compound & space group & system & functional & remark & result \\
\hline
ZnMg3CsPAs2 & No. 25 & -0.5% biaxial strain in the (010) plane & DFT-LDA & - & hole effective mass (harmonic mean over directions) 0.384 mₑ \\
KVS2O8 & No. 148 & - & r²SCAN+U & - & energy above the hull (EAH) 0.0 meV atom⁻¹; volumetric mass density 2.97 g/cc \\
HfMg4Sc & No. 123 & - & r2SCAN meta-GGA & - & Hf quadrupolar coupling constant CQ (absolute value) 816 MHz; highest pure quadrupole resonance frequency of hafnium 174 MHz \\
film of Ag(110) on TiCoSb(110) & - & - & r²SCAN+rVV10 & this method failed a lab check: work of separation & interfacial work of separation 2.25 J/m² \\
NiCl2·6H2O & No. 12 & - & r²SCAN+U+rVV10 & - & net spin moment 0.00 μB per atom \\
Rh5InS8 & No. 216 & - & HSE06 hybrid DFT & - & theoretical bandgap 0.51 eV \\
Pu2NiNaS4 & No. 63 & - & r2SCAN meta-GGA & - & Ni quadrupolar coupling constant CQ (absolute value) 14.3 MHz; highest pure quadrupole resonance frequency of nickel 7.77 MHz \\
Pt2GeO6 & No. 12 & at 600 K & r²SCAN+rVV10 & - & median mean free path Λ of thermal energy carriers 48 nm; median vg of heat-carrying phonons 3.8 km s⁻¹; median relaxation time of heat-carrying phonons 13 ps \\
ZrBiSrCs3Te3 & No. 14 & - & r2SCAN meta-GGA & - & atomic volume 49.1 Å3/atom \\
sulvanite NbCu3Te4 & - & (100) surface plane & r²SCAN+rVV10 & - & surface energy γ 0.56 J/m² \\
Pt2RhTa3 & No. 123 & - & r2SCAN meta-GGA & - & CIE 1976 lightness 82; CIELAB red-green coordinate a* -1; b* 2; CIELAB chroma C* 3 \\
MgAgAs-type PbAuY & - & - & DFT-LDA & - & G 42 GPa; Young modulus 108 GPa \\
CsRb5Au2Br4 & C2/m & -1% biaxial strain in the (001) plane & GGA-PBEsol & - & E_strained − E_unstrained 0.387 meV atom⁻¹; average in-plane stress (tensile positive) -0.151 GPa \\
C5H4CdN2O5 & No. 14 & - & r²SCAN+rVV10 & - & valence-band density-of-states effective mass 6.5 mₑ; effective density of states for holes at T = 300 K 4.2e+20 cm⁻³; energy separation ΔE to the next valence band 0.00 eV \\
C7H15B10N & No. 2 & - & r²SCAN+rVV10 & - & E_form -0.07 eV/atom \\
AlGaBaS4 & No. 125 & - & r²SCAN+rVV10 & - & energy above the hull (EAH) 12 meV atom⁻¹; cohesion energy 4.61 eV/atom; volumetric mass density 3.38 g/cc \\